{"compound": "Ba12 In1 Zn5", "space_group": "Immm", "method": "r²SCAN", "conventional cell volume (Z = 2) [Å³]": 1591}
{"compound": "NiRhAl2", "space_group": "P4/mmm", "method": "PBE", "unit-cell volume (Z = 1) [Å³]": 51.50, "volume per atom [Å³]": 12.87}